Simulation summary

At the r²SCAN+D3(BJ)-ATM level, tetragonal InK2F5 (space group P4/mmm) shows a lowest zone-center optical phonon frequency (negative if imaginary) of -62.77 cm⁻¹, an average high-frequency dielectric constant of 1.886, a static refractive index n(0) averaged over directions of 1.373 and a Δn (n_e − n_o) of 0.027.
At the PBEsol level, orthorhombic BiInY2O7 (space group Ama2) shows a lowest zone-center optical phonon frequency (negative if imaginary) of 72.65 cm⁻¹, an average high-frequency dielectric constant of 5.332 and a static refractive index n(0) averaged over directions of 2.309.